Calculated properties

Crystal; Space group; System; Theory; Remark; Result
Ac1 Bi1 O6 Sn1; P3̄1c; -; r2SCAN; -; "electrons per atom (filled shells, Bi 6s) 1.0; band centre from the valence band top (filled shells, Bi 6s) -8.18 eV; electrons per atom (filled shells, Bi 6p) 1.1; band centre from the valence band top (filled shells, Bi 6p) -3.47 eV; electrons per atom (filled shells, Ac 6d) 0.9; band centre from the valence band top (filled shells, Ac 6d) -2.03 eV"
Br3 Cs1 Hg1; P3₁21; -; r²SCAN and r²SCAN+rVV10; -; "refractive indices for light polarised (across c) 1.983; refractive indices for light polarised (along c) 2.030"
cubic Y2O3; Ia-3; Ge on Y's site next to Si on Y's site; HSE06; shallow levels aren't counted; lowest stable charge -2 e
Co1 Ru7; P6̄m2; -; r2SCAN; -; calculated band gap 0.00 eV
Fe1 Ir1 Sc2; P4/mmm; -; PBEsol; without LO-TO splitting; highest zone-center phonon 293 cm-1
Ge2P2Se6; Pc; -; r²SCAN+rVV10; -; "electrons per atom (filled shells, Ge 4s) 1.9; band centre from the valence band top (filled shells, Ge 4s) -6.38 eV; electrons per atom (filled shells, Ge 4p) 1.9; electrons per atom (filled shells, P 3p) 3.0; electrons per atom (filled shells, Se 4p) 4.3; band centre from the valence band top (filled shells, Se 4p) -2.53 eV"
Al3 Pd2 Sr1; P6/mmm; in the unit cell of SrCu₂Al₃; r2SCAN; -; lowest optical phonon at the zone centre (negative if imaginary) 110.1 cm⁻¹
Ba2 P1 Sb1 Sn1; P2₁/m; -; r²SCAN with spin–orbit coupling; The undoped crystal's own electrons and holes change the coefficient by 10 μV/K or more up to 10¹⁹ per cm³ at 300 K, up to 10²⁰ at 600 K and up to 10²⁰ at 900 K, and the second set's often at heavier doping and lower temperature too. Those values, of which some even have their sign reversed, hang on the gap, and on giving electrons and holes the same relaxation time. r2SCAN usually makes a gap too narrow. HSE06 gives these bands a gap of 0.23 eV; "undoped Seebeck coefficient (third, 300 K) -132 μV/K; undoped Seebeck coefficient (third, 600 K) -121 μV/K; undoped Seebeck coefficient (third, 900 K) -118 μV/K"